Computed values

With r2SCAN+rVV10, we obtain for Ba₂GdInTe₅ [Cmc2₁] a theoretical direct gap Eg^dir of 1.05 eV.
With DFT (r2SCAN), we obtain for Ti₃CrB₄ [Pmmm] an E_f of -0.83 eV/atom.